Simulation summary

crystal  space group  functional  result
AsSe₃Y₄  P6₃/mmc  PBEsol  conventional cell volume 379.0 Å³; number of formula units Z 2
Cu₆TaTi₂  P6/mmm  mBEEF  cell volume (9 atoms) 117.3 Å³
KGe2Cl6  C2/m  r2SCAN+rVV10  unit-cell volume 511.4 Å³; number of formula units Z 2
Al2SbP  P-4m2  PBE  cell volume 100.5 Å³; number of formula units Z 1; volume per atom 25.13 Å³
PbSiPAs  R3m  MACE-MPA-0+D3(BJ) (machine-learned potential)  unit cell volume (hexagonal axes) 316.3 Å³; number of formula units Z 3
C₂V₂W  R3m  HSE06  unit cell volume (hexagonal axes, 15 atoms) 155.0 Å³; volume per atom 10.33 Å³
AuCa₂N  R3̄m  r²SCAN  unit-cell volume (hexagonal axes) 241.3 Å³; number of formula units Z 3
Li12Ta3BiO16  R3m  HSE06  conventional cell volume (hexagonal axes, Z = 3) 913.4 Å³
AuGaSSe  P6̄m2  PBE+D3(BJ)  unit cell volume (Z = 2) 192.7 Å³
O₂PdRu  R3̄m  PBEsol  volume of the conventional unit cell (hexagonal axes) 133.8 Å³; number of atoms in the cell 12; volume per atom 11.15 Å³
ThCr2Ge2C  P4/mmm  PBE  unit cell volume 89.94 Å³; number of formula units Z 1; volume per atom 14.99 Å³
CrCs₂Li₃O₄  Ibam  r²SCAN  unit cell volume (Z = 4) 628.0 Å³
CsI₆KPd  F4̄3m  r²SCAN  cell volume V 1796 Å³; number of formula units Z 4
In₂MgN₆Si₂Zn  P1  PBEsol  unit cell volume 143.2 Å³; number of formula units Z 1
Ti4Fe  I4/m  BEEF-vdW  unit cell volume (Z = 2) 153.8 Å³
CuIrZn₆  Pmm2  r²SCAN  cell volume 107.6 Å³; number of atoms in the cell 8
Si₅Ta₃  P4/mmm  PET-OMAD-S (machine-learned potential)  cell volume 118.4 Å³; number of atoms in the cell 8
HI₂K  P2₁/c  r2SCANh  unit cell volume (Z = 4) 612.6 Å³
A15 Ta  -  SevenNet-l3i5 (machine-learned potential)  cell volume 149.8 Å³; number of atoms in the cell 8
SrBeAl(BO3)2F  R3  r²SCAN  unit cell volume (hexagonal axes, Z = 3) 467.6 Å³
CuGe₂La₂Ni  P6̄m2  PBEsol  volume of the conventional unit cell (6 atoms) 125.8 Å³
MgSr₄Te₅  I4/mmm  PBEsol  unit cell volume (Z = 2) 687.3 Å³
hcp Li  P63/mmc  r²SCAN  unit cell volume (2 atoms) 42.24 Å³
ordered Tl₂Se₂.₅Te₀.₅  I4/m  SevenNet-l3i5 (machine-learned potential)  volume of the unit cell 587.5 Å³; number of atoms in the cell 20